| Compound | Symmetry | Functional | Result |
|---|---|---|---|
| Co2In2Ga | Immm | DFT (r2SCAN) | E_above_hull 69 meV atom⁻¹; cohesive energy (E_coh) 3.43 eV atom⁻¹; electronic density of states at the Fermi level N(EF) 0.34 per eV per atom; γ_bare 4.00 mJ/(mol K²); calculated density 8.59 g/cm^3 |
| Fe5Ni6Cu | Cmmm | DFT (r2SCAN) | E_above_hull 30 meV atom⁻¹; cohesive energy (E_coh) 4.67 eV atom⁻¹; electronic density of states at the Fermi level N(EF) 0.57 per eV per atom; γ_bare 16.1 mJ/(mol K²); calculated density 8.60 g/cm^3 |
| Lu4CoCl5 | C2/m | r2SCAN+rVV10 | E_above_hull 34 meV atom⁻¹; cohesive energy (E_coh) 4.76 eV atom⁻¹; electronic density of states at the Fermi level N(EF) 0.11 per eV per atom; γ_bare 2.7 mJ/(mol K²); calculated density 6.40 g/cm^3 |
| AgInBr5 | C2/c | r2SCAN+rVV10 | E_above_hull 74 meV atom⁻¹; cohesive energy (E_coh) 2.52 eV atom⁻¹; electronic density of states at the Fermi level N(EF) 0.13 per eV per atom; γ_bare 2.24 mJ/(mol K²); calculated density 4.91 g/cm^3 |
| Cs2AgF5 | P4/mmm | DFT (r2SCAN) | E_above_hull 14 meV atom⁻¹; cohesive energy (E_coh) 3.25 eV atom⁻¹; electronic density of states at the Fermi level N(EF) 0.60 per eV per atom; γ_bare 11.28 mJ/(mol K²); calculated density 4.34 g/cm^3 |
| Y2Co2AlSn3 | Cm | DFT (r2SCAN) | E_above_hull 135 meV atom⁻¹; cohesive energy (E_coh) 4.34 eV atom⁻¹; electronic density of states at the Fermi level N(EF) 0.29 per eV per atom; γ_bare 5.44 mJ/(mol K²); calculated density 7.19 g/cm^3; formation energy with SOC -0.453 eV atom⁻¹ |
| AgBiSe3 | Cmcm | r2SCAN+rVV10 | E_above_hull 104 meV atom⁻¹; cohesive energy (E_coh) 2.93 eV atom⁻¹; electronic density of states at the Fermi level N(EF) 0.07 per eV per atom; γ_bare 0.80 mJ/(mol K²); calculated density 7.25 g/cm^3; formation energy with SOC -0.126 eV atom⁻¹ |
| Ba2GaSi3 | Fmmm | DFT (r2SCAN) | E_above_hull 20 meV atom⁻¹; cohesive energy (E_coh) 3.97 eV atom⁻¹; electronic density of states at the Fermi level N(EF) 0.45 per eV per atom; γ_bare 6.36 mJ/(mol K²); calculated density 4.61 g/cm^3 |
| Hf6Fe5Co | Immm | DFT (r2SCAN) | E_above_hull 48 meV atom⁻¹; cohesive energy (E_coh) 5.70 eV atom⁻¹; electronic density of states at the Fermi level N(EF) 0.33 per eV per atom; γ_bare 9.4 mJ/(mol K²); calculated density 12.59 g/cm^3; formation energy with SOC -0.192 eV atom⁻¹ |
| Sc6C2O3N | C2/m | DFT (r2SCAN) | E_above_hull 0.0 meV atom⁻¹; cohesive energy (E_coh) 6.77 eV atom⁻¹; electronic density of states at the Fermi level N(EF) 0.15 per eV per atom; γ_bare 4.1 mJ/(mol K²); calculated density 4.22 g/cm^3 |
| Pt15Zn4Sn | P4/mmm | DFT (r2SCAN) | E_above_hull 4 meV atom⁻¹; cohesive energy (E_coh) 5.09 eV atom⁻¹; electronic density of states at the Fermi level N(EF) 0.80 per eV per atom; γ_bare 37.6 mJ/(mol K²); calculated density 18.21 g/cm^3; formation energy with SOC -0.340 eV atom⁻¹ |
| Fe6Pd12Pt | R-3 | DFT (r2SCAN) | E_above_hull 54 meV atom⁻¹; cohesive energy (E_coh) 4.49 eV atom⁻¹; electronic density of states at the Fermi level N(EF) 0.67 per eV per atom; γ_bare 30.2 mJ/(mol K²); calculated density 11.06 g/cm^3; formation energy with SOC -0.122 eV atom⁻¹ |